r2SCAN meta-GGA gives C1 Hf2 Zn1 [R3m, No. 160] a maximum ρλ over the transport axes of 24.2 ×10⁻¹⁶ Ω m².
r2SCAN meta-GGA gives Cr1 Hf1 Ta1 [Imma, No. 74] a maximum ρλ over the transport axes of 14.0 ×10⁻¹⁶ Ω m².
r2SCAN meta-GGA gives Ag1 Al1 La6 [I4/mmm, No. 139] a maximum ρλ over the transport axes of 24.7 ×10⁻¹⁶ Ω m².
r2SCAN meta-GGA gives La2 Pd3 Sn2 [C2/m, No. 12] a maximum ρλ over the transport axes of 48.1 ×10⁻¹⁶ Ω m².
r2SCAN meta-GGA predicts that Pd2 Si1 Zr1 [Cmcm, No. 63] has a maximum ρλ over the transport axes of 18.4 ×10⁻¹⁶ Ω m².
r2SCAN meta-GGA gives Au8 Ca1 Zn2 [C2/m, No. 12] a maximum ρλ over the transport axes of 22.4 ×10⁻¹⁶ Ω m².
r2SCAN meta-GGA gives Cu8 Pd1 [I4/mmm, No. 139] a maximum ρλ over the transport axes of 11.2 ×10⁻¹⁶ Ω m².
r2SCAN meta-GGA predicts that B4 Ba1 Pt4 [I4/m, No. 87] has a maximum ρλ over the transport axes of 39.4 ×10⁻¹⁶ Ω m².
r2SCAN meta-GGA gives LiFeAs [P4/nmm] a maximum ρλ over the transport axes of 373 ×10⁻¹⁶ Ω m².
r2SCAN meta-GGA predicts that Fe2 Nb1 Pt1 [P4/mmm, No. 123] has a maximum ρλ over the transport axes of 13.5 ×10⁻¹⁶ Ω m² and a degree of transport spin polarisation of -63 %.
r2SCAN meta-GGA predicts that Rh3Sn [P63/mmc] has a maximum ρλ over the transport axes of 17.9 ×10⁻¹⁶ Ω m².
r2SCAN meta-GGA gives Au1 Mo4 Ta5 [P4/mmm, No. 123] a maximum ρλ over the transport axes of 17.3 ×10⁻¹⁶ Ω m².